- Y4Pt2Ga5 (P2/m): r²SCAN real part of the dielectric constant at a wavelength of 633 nm -6.1, imaginary part of the relative permittivity at 633 nm 16
- La6Pd5Pt (Immm): r²SCAN real part of the dielectric constant at a wavelength of 633 nm 5.2, imaginary part of the relative permittivity at 633 nm 18
- Ba2Ag5Ga4 (C2/m): r²SCAN real part of the dielectric constant at a wavelength of 633 nm -2.7, imaginary part of the relative permittivity at 633 nm 18
- La2Cu2Al3 (C2/m): r²SCAN real part of the dielectric constant at a wavelength of 633 nm -0.63, imaginary part of the relative permittivity at 633 nm 24
- TaV4Ru5 (P4/mmm): r²SCAN real part of the dielectric constant at a wavelength of 633 nm 9.8, imaginary part of the relative permittivity at 633 nm 37
- Ba2Mg5In5 (Pmmm): r²SCAN real part of the dielectric constant at a wavelength of 633 nm -12, imaginary part of the relative permittivity at 633 nm 19
- LiAcPt2Si2 (P-3m1): r²SCAN real part of the dielectric constant at a wavelength of 633 nm 0.62, imaginary part of the relative permittivity at 633 nm 14
- ScPtAlSi (Cmc2_1): r²SCAN real part of the dielectric constant at a wavelength of 633 nm 4.9, imaginary part of the relative permittivity at 633 nm 22
- RbAuTe (P6_3/mmc): r2SCAN+rVV10 real part of the dielectric constant at a wavelength of 633 nm 6.1, imaginary part of the relative permittivity at 633 nm 3.4
- Mg8PtAg2 (C2/m): r²SCAN real part of the dielectric constant at a wavelength of 633 nm -17, imaginary part of the relative permittivity at 633 nm 22
- Sc2RhZn16 (R3m): r²SCAN real part of the dielectric constant at a wavelength of 633 nm -2.2, imaginary part of the relative permittivity at 633 nm 21
- Zr3Ru2Au (P4/mmm): r²SCAN real part of the dielectric constant at a wavelength of 633 nm -0.12, imaginary part of the relative permittivity at 633 nm 20
- Ba4SrInGa5 (P-6m2): r²SCAN real part of the dielectric constant at a wavelength of 633 nm 2.0, imaginary part of the relative permittivity at 633 nm 18
- Pd15PtZn4 (P4/mmm): r²SCAN real part of the dielectric constant at a wavelength of 633 nm -12, imaginary part of the relative permittivity at 633 nm 17
- SrCa2MgAg4 (R-3m): r²SCAN real part of the dielectric constant at a wavelength of 633 nm -12, imaginary part of the relative permittivity at 633 nm 10
- La3ZrAs4 (Cmmm): r2SCAN+rVV10 real part of the dielectric constant at a wavelength of 633 nm 10, imaginary part of the relative permittivity at 633 nm 10
- Pd12AlSn3 (P4/mmm): r²SCAN real part of the dielectric constant at a wavelength of 633 nm -6.9, imaginary part of the relative permittivity at 633 nm 32
- La2Mg2Al15 (R-3m): r²SCAN real part of the dielectric constant at a wavelength of 633 nm -28, imaginary part of the relative permittivity at 633 nm 31
- BaW2P2 (I4/mmm): r²SCAN real part of the dielectric constant at a wavelength of 633 nm 11, imaginary part of the relative permittivity at 633 nm 15
- Ca3Rh3Zn8 (Immm): r²SCAN real part of the dielectric constant at a wavelength of 633 nm -10, imaginary part of the relative permittivity at 633 nm 18
- Ba3Zn9Ga2 (Immm): r²SCAN real part of the dielectric constant at a wavelength of 633 nm -6.8, imaginary part of the relative permittivity at 633 nm 17
- Sc3IrGa3Ge2 (P-62m): r²SCAN real part of the dielectric constant at a wavelength of 633 nm 16, imaginary part of the relative permittivity at 633 nm 21
- ScZrRuZn (P4mm): r²SCAN real part of the dielectric constant at a wavelength of 633 nm 3.1, imaginary part of the relative permittivity at 633 nm 26
- La2Ni3PdP4 (P-4m2): r²SCAN real part of the dielectric constant at a wavelength of 633 nm 1.2, imaginary part of the relative permittivity at 633 nm 16
- La2NiCuBi4 (P-4m2): r2SCAN+rVV10 real part of the dielectric constant at a wavelength of 633 nm 4.3, imaginary part of the relative permittivity at 633 nm 15
- Hf9In2Ga (P4/mmm): r²SCAN real part of the dielectric constant at a wavelength of 633 nm -9.0, imaginary part of the relative permittivity at 633 nm 26
- TiVWMn (F-43m): r²SCAN real part of the dielectric constant at a wavelength of 633 nm 14, imaginary part of the relative permittivity at 633 nm 34
- Mg2Pd2Au3 (C2/m): r²SCAN real part of the dielectric constant at a wavelength of 633 nm -8.0, imaginary part of the relative permittivity at 633 nm 13
- Ti2GaB2 (Cmmm): r²SCAN real part of the dielectric constant at a wavelength of 633 nm 4.5, imaginary part of the relative permittivity at 633 nm 18
- SrPt4In6 (I-42m): r²SCAN real part of the dielectric constant at a wavelength of 633 nm 17, imaginary part of the relative permittivity at 633 nm 20
- ZnGa4Bi (C2/m): r²SCAN real part of the dielectric constant at a wavelength of 633 nm -6.7, imaginary part of the relative permittivity at 633 nm 46
- BaIn2Bi (P4/mmm): r2SCAN+rVV10 real part of the dielectric constant at a wavelength of 633 nm -13, imaginary part of the relative permittivity at 633 nm 17